Computed values

W<sub>5</sub>Si<sub>3</sub>(100) (I4/mcm)/FeNi<sub>3</sub>(100) (Pm-3m) stack | r²SCAN+rVV10 | work of separation 3.72 J m⁻² | minimum distance across the interface d<sub>min</sub> 2.36 angstrom | V<sub>CPD</sub> -0.35 eV